[r2SCAN+rVV10] trigonal GaAl₃N₃As [P3m1] (remark: without LO-TO splitting): highest phonon wavenumber at q = 0 (without LO–TO splitting) = 813 cm^-1
[r²SCAN] hexagonal HfZrGeC [P6̄m2]: elastic stiffness constant C11 = 276 GPa, elastic stiffness constant C12 = 81.7 GPa, elastic stiffness constant C13 = 109 GPa, elastic stiffness constant C33 = 281 GPa, elastic stiffness constant C44 = 111 GPa
[HSE06] tetragonal YAsO₄ [I4₁/a], fixed ScAsO₄ cell: lowest q = 0 optical phonon frequency ν_opt (minus sign if imaginary) = 163.4 cm^-1
[PBEsol] MoW3Ir2Cu2 [C222]: longitudinal wave speed cL in a polycrystal = 4.899 km/s, transverse wave speed cT in a polycrystalline solid = 2.236 km/s, θD^el = 310.2 K
[r2SCAN+rVV10] trigonal Ni₂RhTe₆ [P3̄1m]: N(EF) with SOC = 0.39 per eV per atom
[r2SCAN with HSE06 band edges] InSbO4 [P21/c], interstitial In, in the growth that favours it most (remark: further charges may be stable): E_f(q = +3, EF = E_VBM) = -3.94 eV, E_f(q = +2, EF = E_VBM) = -1.41 eV, E_f(q = 0, EF = E_VBM) = 3.95 eV
[r²SCAN] monoclinic Ag₂As₃ [C2/m]: formation energy per atom = 0.1 eV/atom
[r2SCAN+U+rVV10] TlFeBr4 [I41/amd]: mh* (ab plane) = 2.5 m0, hole effective mass along c = 42 m0